We ran PBEsol+DMFT at 600 K with a fixed double counting on CrAl4 (Im-3m) (double counting: fixed, kelvin: 600) and found that its percentage of magnetic-ion-derived states at the poorer edge of the DMFT gap E_g, reported as 0 if E_g is zero or set by a wide band is 0.00 %. We ran PBEsol+DMFT at 600 K with a fixed double counting on MnFeB3 (Cmcm) and found that its percentage of magnetic-ion-derived states at the poorer edge of the DMFT gap E_g, reported as 0 if E_g is zero or set by a wide band is 0.00 % and its mean persistent Fe moment (DMFT) is 0.96 μB. When Fe2Ru3RhSn2 (P-4m2) (double counting: fixed, kelvin: 600) is calculated with PBEsol+DMFT at 600 K with a fixed double counting, the percentage of magnetic-ion-derived states at the poorer edge of the DMFT gap E_g, reported as 0 if E_g is zero or set by a wide band is 0.00 %. We ran PBEsol+DMFT at 600 K with a fixed double counting on Ti2Mn4Al3 (P-3m1) and found that its percentage of magnetic-ion-derived states at the poorer edge of the DMFT gap E_g, reported as 0 if E_g is zero or set by a wide band is 0.00 % and its mean persistent Mn moment (DMFT) is 1.50 μB. We ran r²SCAN+DMFT at 600 K with a fixed double counting on Fe3Zn (P42/mcm) (double counting: fixed, kelvin: 600) and found that its percentage of magnetic-ion-derived states at the poorer edge of the DMFT gap E_g, reported as 0 if E_g is zero or set by a wide band is 0.00 %. When RuNbO4 (C2/m) (double counting: following, bands: pbesol, kelvin: 600) is calculated with PBEsol+DMFT at 600 K, the percentage of magnetic-ion-derived states at the poorer edge of the DMFT gap E_g, reported as 0 if E_g is zero or set by a wide band is 0.00 %. We ran r²SCAN+DMFT at 600 K with a fixed double counting on NbMnFeAl (F-43m) (double counting: fixed, bands: r2scan, kelvin: 600) and found that its percentage of magnetic-ion-derived states at the poorer edge of the DMFT gap E_g, reported as 0 if E_g is zero or set by a wide band is 0.00 %. We ran r²SCAN+DMFT at 600 K with a fixed double counting on Mn5Co3 (Cmmm) (double counting: fixed, kelvin: 600) and found that its percentage of magnetic-ion-derived states at the poorer edge of the DMFT gap E_g, reported as 0 if E_g is zero or set by a wide band is 0.00 %.